## Ba₁₂In₃O₄ [Im3̄, cubic]
r2SCAN+rVV10 results
formation energy: -1.4 eV/atom

## La2Rh4FeBi3 [P-4m2]
HSE06 results
remark: not the ground state
formation energy: -0.7 eV/atom